First-principles data

Sc1 Ta3 (space group Fm-3m) was studied in HSE06, where its volume of the unit cell (16 atoms) equals 304.8 Å³.
Cd1 Hg1 S4 Zn2 (space group R3m) was studied in PET-MAD-S 1.6+D3(BJ) (machine-learned potential), where its volume of the unit cell (hexagonal axes) equals 531.8 Å³, its number of atoms in the cell equals 24 and its volume per atom equals 22.16 Å³.
Fe2CoPt2Ni (space group P4mm) was studied in PBEsol, where its volume of the unit cell equals 74.88 Å³, its number of atoms in the cell equals 6 and its volume per atom equals 12.48 Å³.
Within LDA, MgGeZn2O4 (space group P3m1) is found to have a volume of the unit cell (Z = 1) of 97.64 Å³.
As2 Ni1 O6 (space group P-31m) was studied in PBEsol, where its volume of the unit cell equals 87.58 Å³ and its number of atoms in the cell equals 9.
Bi2 Te3 Y3 (space group P4/nmm) was studied in r²SCAN+rVV10, where its volume of the unit cell (16 atoms) equals 478.1 Å³.
As1 Cu3 Se2 Te2 (space group C2) was studied in r²SCAN, where its volume of the unit cell (16 atoms) equals 381.9 Å³.
Ga2CrTeO8 (space group Cmmm) was studied in r²SCAN, where its volume of the unit cell equals 245.5 Å³ and its number of formula units Z equals 2.
Al4 Ta1 Ti2 (space group I4/mmm) was studied in HSE06, where its volume of the unit cell (14 atoms) equals 226.0 Å³.
Within r²SCAN, Ir2 Mn1 (space group I41/amd) is found to have a volume of the unit cell of 332.2 Å³ and a number of atoms in the cell of 24.
chalcopyrite CuInS2 (space group I-42d) was studied in revTPSS, where its volume of the unit cell equals 340.8 Å³ and its number of formula units Z equals 4.
Within HSE06, Gd1 Ge2 Pd2 (space group Fmmm) is found to have a volume of the unit cell of 368.6 Å³ and a number of formula units Z of 4.